Simulation summary

Formula & Space group & Theory & Remark & Result \\
\hline
Ni₅Al & P4/mmm & MS-B86bl & - & conventional cell volume 65.76 Å³; number of formula units Z 1 \\
Ca₇HgO₈ & Fm3̄m & r²SCAN & - & conventional cell volume 885.1 Å³; number of atoms in the cell 64; volume per atom 13.83 Å³ \\
ordered Mg₀.₅Zn₀.₅Se & R3m & PET-OMAD-S (machine-learned potential) & - & conventional cell volume (hexagonal axes) 290.7 Å³; number of atoms in the cell 12 \\
β-hafnium chloronitride & - & optB88-vdW & - & conventional cell volume (hexagonal axes, 18 atoms) 304.5 Å³ \\
Ta2W3 & I4/mmm & HSEsol & - & conventional cell volume 162.6 Å³; number of atoms in the cell 10 \\
Ag3Ga2P3 & P3 & r²SCAN+rVV10 & - & conventional cell volume (Z = 10) 1532 Å³ \\
Pt₆ZnGa & Fm3̄m & r²SCAN & - & conventional cell volume (Z = 4) 478.1 Å³ \\
TlSbTeO₆ & P312 & r²SCAN & - & conventional cell volume (9 atoms) 150.5 Å³; volume per atom 16.72 Å³ \\
CaGdPTe & R3m & AM05+U & - & conventional cell volume (hexagonal axes) 324.2 Å³; number of formula units Z 3 \\
Pb₃Cd₂Te₅ & R3̄m & r²SCAN & - & conventional cell volume (hexagonal axes) 960.8 Å³; number of formula units Z 3 \\
CrRh₃O₆ & R3̄ & r²SCAN & - & conventional cell volume (hexagonal axes, 60 atoms) 621.6 Å³; volume per atom 10.36 Å³ \\
LiReO₄ (lithium rhenate(VII)) & P3₁21 & r²SCAN & - & conventional cell volume 305.1 Å³; number of formula units Z 3 \\
Rb3Ca2H6 & I4/mmm & PBE & - & conventional cell volume (22 atoms) 501.2 Å³; volume per atom 22.78 Å³ \\
PdPt₃ & Pmmm & PBEsol & - & conventional cell volume (4 atoms) 59.43 Å³ \\
Hf₂TiS₅Se & Cm & r²SCAN+rVV10 & - & conventional cell volume 394.0 Å³; number of atoms in the cell 18 \\
Li₂PtO₃ (lithium platinate) & C2/m & PBE & - & conventional cell volume (24 atoms) 230.6 Å³; volume per atom 9.610 Å³ \\
BaSrCo₂O₅ & P4/mbm & PBE+U & - & conventional cell volume (Z = 2) 252.2 Å³ \\
2H-WSe2 & P63/mmc & r²SCAN+rVV10 & - & conventional cell volume 124.6 Å³; number of formula units Z 2; volume per atom 20.77 Å³ \\
Ba₂Au₃Sn₄As & P4̄m2 & HISS & - & conventional cell volume 263.9 Å³; number of atoms in the cell 10 \\
4H-stannic sulfide & - & r²SCAN & - & conventional cell volume (Z = 2) 146.8 Å³ \\
Ti₅Co & Cmmm & PBEsol & - & conventional cell volume 181.9 Å³; number of formula units Z 2; volume per atom 15.16 Å³ \\
SrMnSb₂ & P4/nmm & r²SCAN & - & conventional cell volume (8 atoms) 227.4 Å³; volume per atom 28.43 Å³ \\
RaCaMo₂O₈ & P3̄m1 & HSE06 & - & conventional cell volume (Z = 1) 235.1 Å³ \\
Pt₃TeSe₃ & R3m & vdW-DF3-opt2 & - & conventional cell volume (hexagonal axes) 437.2 Å³; number of atoms in the cell 21 \\
BiMnO3 & R3 & PBEsol & not the ground state & conventional cell volume (hexagonal axes) 356.3 Å³; number of atoms in the cell 30 \\
SrLaAsO & Pmc2₁ & r²SCAN+rVV10 & - & conventional cell volume 218.6 Å³; number of formula units Z 2 \\
MgAl & Pm3̄m & PBEsol & - & conventional cell volume 38.05 Å³; number of formula units Z 1 \\
Ge₂O & P3̄m1 & LDA & - & conventional cell volume (Z = 1) 41.26 Å³; volume per atom 13.75 Å³ \\
chalcopyrite LiInTe2 & I-42d & BEEF-vdW & - & conventional cell volume (Z = 4) 558.6 Å³ \\
ScPt₆In & Fm3̄m & r²SCAN & - & conventional cell volume 510.7 Å³; number of atoms in the cell 32 \\
Sr2MgIn2N4 & Cm & r²SCAN & - & conventional cell volume 585.7 Å³; number of atoms in the cell 36 \\
Al₂TiO₅ (dialuminium titanium pentaoxide) & Pnma & r²SCAN & - & conventional cell volume (32 atoms) 331.5 Å³ \\